Task: estimate the r2SCAN+D4 result for Te6S3O20 (No. 6).
Answer: exfoliation energy 34.9 meV/Å² and exfoliation energy without the dispersion term 21.6 meV/Å²

Task: estimate the r2SCAN+rVV10 result for IrNi2Te6 (No. 12).
Answer: exfoliation energy 37.0 meV/Å², exfoliation energy 162 meV/atom, layer states at Fermi level 0.25 per eV per atom, layer work function 4.84 eV and layer thickness between outermost nuclei 2.89 Å

Task: estimate the r2SCAN+D4 result for 1T-PtSe2.
Answer: exfoliation energy 19.8 meV/Å²

Task: estimate the r2SCAN+rVV10 result for Hg3O6S (No. 152).
Answer: exfoliation energy 40.0 meV/Å², exfoliation energy 173 meV/atom and layer ionisation energy 6.50 eV

Q: What does r2SCAN+rVV10 give for C5H6O7U (P21)?
A: The exfoliation energy is 11.1 meV/Å², the exfoliation energy is 24 meV/atom, the exfoliation energy without relaxing the layer is 13.5 meV/Å² and the layer ionisation energy is 7.60 eV.

Q: What does r2SCAN+rVV10 give for ThH2I2 (No. 166)?
A: The exfoliation energy is 10.7 meV/Å², the exfoliation energy is 29 meV/atom, the exfoliation energy from a better stacking is 16.1 meV/Å² and the layer ionisation energy is 6.41 eV.

Task: estimate the r2SCAN+rVV10 result for TiAsS4 (P2/m).
Answer: exfoliation energy 18.5 meV/Å², exfoliation energy 64 meV/atom, layer states at Fermi level 0.33 per eV per atom, layer work function 6.20 eV and layer thickness between outermost nuclei 2.78 Å

Q: What does r2SCAN+rVV10 give for MnTa2Se6 (C2/m)?
A: The exfoliation energy is 24.3 meV/Å², the exfoliation energy is 87 meV/atom, the layer states at Fermi level is 0.39 per eV per atom, the layer work function is 5.12 eV and the layer net moment is 3.89 μB per formula unit.

Task: estimate the r2SCAN+rVV10 result for ordered Sr0.5Ca0.5Cu (No. 160).
Answer: exfoliation energy 50.0 meV/Å², exfoliation energy 191 meV/atom, layer states at Fermi level 0.64 per eV per atom, layer step in vacuum level 0.08 eV and layer thickness between outermost nuclei 3.76 Å

Q: What does r2SCAN+rVV10 give for C5H12BaCl2O11P2 (No. 12)?
A: The exfoliation energy is 10.9 meV/Å², the exfoliation energy is 10 meV/atom, the layer ionisation energy is 6.50 eV and the layer electron affinity is 1.66 eV.

Q: What does r2SCAN+rVV10 give for As2SO6 (No. 18)?
A: The exfoliation energy is 21.6 meV/Å², the exfoliation energy is 64 meV/atom, the layer ionisation energy is 7.53 eV, the layer electron affinity is 2.50 eV and the layer thickness between outermost nuclei is 3.16 Å.

Task: estimate the vdW-DF3-opt2 result for Tl2Ge7S8 (No. 14).
Answer: exfoliation energy 21.5 meV/Å², depth of a free layer's highest filled level below the vacuum's 4.07 eV, net moment of a free layer 0 μB per nm², calculated excess of a free layer's least direct gap over its band gap 0.11 eV and calculated excess of a free layer's band gap over the crystal's 0.43 eV